First-principles data

compound & symmetry & system & method & result \\
\hline
Sr2Rh12Si7 & P-6 & - & DFT-r2SCAN & optical absorption per unit volume of a small spherical particle in water between 400 and 700 nm 16 μm²/μm³; optical absorption per unit volume of a small spherical particle in water between 700 and 1350 nm 4.7 μm²/μm³ \\
Hf2Si & I4/mcm & - & DFT-r2SCAN & mean atomic volume 18.5 Å3/atom \\
roquesite (CuInS2) & - & sulfur self-interstitial (S_i), growth conditions giving the lowest defect formation energy & r²SCAN with HSE06 band edges & defect formation energy at the valence band maximum (q = +2) 1.45 eV; defect formation energy at the valence band maximum (q = +1) 1.55 eV; defect formation energy at the valence band maximum (q = 0) 1.88 eV; defect formation energy at the valence band maximum (q = -1) 3.83 eV \\
RbLiCeCl6 & P-31c & - & r²SCAN+rVV10 & hull distance 29 meV/atom; cohesive energy Ec 3.90 eV per atom; crystallographic density Dx 2.66 g/cm^3 \\